{"formula": "Ti4RhC2Se", "sg": "#187", "xc": "DFT-r2SCAN", "formation enthalpy [eV per atom]": -0.96}
{"formula": "Rb2SnTe2S", "sg": "#2", "xc": "r2SCAN+rVV10", "formation enthalpy [eV per atom]": -0.92}
{"formula": "Sc2MgFe", "sg": "#123", "xc": "DFT-r2SCAN", "formation enthalpy [eV per atom]": -0.03}
{"formula": "MnAu2Br6", "sg": "#15", "xc": "r2SCAN+U+rVV10", "formation enthalpy [eV per atom]": -0.39}
{"formula": "Al3BiSb2O6", "sg": "C2/m", "xc": "DFT-PBEsol", "formation enthalpy [eV per atom]": -1.98}
{"formula": "NiCd4", "sg": "#229", "xc": "DFT-r2SCAN", "formation enthalpy [eV per atom]": -0.01}
{"formula": "V3GeN2", "sg": "#194", "xc": "DFT-PBEsol", "formation enthalpy [eV per atom]": -0.96}
{"formula": "TiPtAg", "sg": "#129", "xc": "DFT-r2SCAN", "formation enthalpy [eV per atom]": -0.57}
{"formula": "Pd8AgSn2", "sg": "#71", "xc": "DFT-r2SCAN", "formation enthalpy [eV per atom]": -0.34}
{"formula": "Sc2Ni3IrSn4", "sg": "#115", "xc": "DFT-r2SCAN", "formation enthalpy [eV per atom]": -0.34}
{"formula": "ordered In0.6Ga0.4As0.2P0.8", "sg": "#44", "xc": "DFT-HSE06", "remark": "doubtful: it includes the strain energy of another functional's geometry", "formation enthalpy [eV per atom]": -0.38}
{"formula": "La4Al13", "sg": "#12", "xc": "DFT-r2SCAN", "formation enthalpy [eV per atom]": -0.36}
{"formula": "SnMo2S5Te", "sg": "#156", "xc": "HSE06+D3(BJ)", "remark": "doubtful: it includes the strain energy of another functional's geometry", "formation enthalpy [eV per atom]": -0.55}
{"formula": "V2PtGe", "sg": "#123", "xc": "DFT-r2SCAN", "formation enthalpy [eV per atom]": -0.50}
{"formula": "MnCu6Sn", "sg": "Amm2", "xc": "DFT-r2SCAN", "formation enthalpy [eV per atom]": 0.04}
{"formula": "lead chloride iodide", "sg": "#62", "xc": "r2SCAN+rVV10", "formation enthalpy [eV per atom]": -1.10}